Computed values

OsSiS in Pmn21 by HSE06 → calculated smallest direct band-gap energy Eg,dir 1.76 eV, calculated Eg^SOC 1.19 eV
potassium aluminum bromide (KAl₂Br₈) in P-1 by HSE06 → calculated smallest direct band-gap energy Eg,dir 1.65 eV
Rb₆HBr₃Cl₂ in C2/m by HSE06 → calculated smallest direct band-gap energy Eg,dir 4.71 eV, calculated Eg^SOC 4.59 eV
lacroixite (NaAl(PO₄)F) by r²SCAN → calculated smallest direct band-gap energy Eg,dir 6.60 eV